First-principles data

compound	space group	system	theory	remark	result
ordered Hf₀.₇₅Ti₀.₂₅As	P3m1	-	r2SCAN	-	bulk modulus 131 GPa
a-S₃₂As₃₀Te₂₆Ge₁₂	-	-	r2SCAN+rVV10	a learned potential made the glass; its conductivities tend to be high	Cahill-Pohl minimum thermal conductivity at 300 K 0.30 W/(m K); Cahill-Pohl minimum thermal conductivity at high temperature 0.31 W/(m K); longitudinal speed of sound 2.50 km/s; transverse speed of sound 1.37 km/s
SrLaMo₂O₈	I4̄	-	r2SCAN+U and HSE06	-	strongest infrared line 671 cm-1; strongest infrared line's intensity 3092 km/mol; total infrared intensity 10798 km/mol; highest polar longitudinal frequency 885 cm-1
clinopyroxene MgGeO₃	C2/c	Fe dopant on a Mg site (Fe_Mg), 4e site (0, 0.09, 0.25)	HSE06	-	transition level above valence band (+1/0) 2.63 eV; transition level below conduction band (+1/0) 1.96 eV
K₂CrH₂F₈	P2₁/c	-	r2SCAN+U	-	other spins edge below the valence band top 1.53 eV; other spins edge above the conduction band bottom 1.46 eV
Bi₂O₂Te	I4/mmm	hole carriers	r2SCAN + spin-orbit coupling	The undoped crystal's own electrons and holes change the coefficient by 10 μV/K or more up to 10²⁰ per cm³ at 300 K, up to 10²⁰ at 600 K and up to 10²⁰ at 900 K, and the second set's often at heavier doping and lower temperature too. Those values, of which some even have their sign reversed, hang on the overlap, and on giving electrons and holes the same relaxation time. r2SCAN can close a real gap. HSE06 gives these bands a gap of 0.05 eV	Seebeck coefficient at 600 K (doping 1e+18 per cm³) -2 μV/K; Seebeck coefficient at 600 K (doping 1e+19 per cm³) 4 μV/K; Seebeck coefficient at 600 K (doping 1e+20 per cm³) 59 μV/K; Seebeck coefficient at 600 K (doping 1e+21 per cm³) 59 μV/K
Sc2Ti3Co2	C2/m	-	r2SCAN	-	states at the Fermi level 0.86 per eV per atom
Ta₂O₅	I4/mmm	-	MACE-MPA-0 (machine-learned potential)	-	energy relative to the Cmmm structure 124.2 meV/atom